Simulation summary

We ran PBE on Nb2CSn MAX phase and found that its near-Fermi-level density of states (DOS, window half-width ≈ 0.2 eV) is 0.440 states/eV per atom.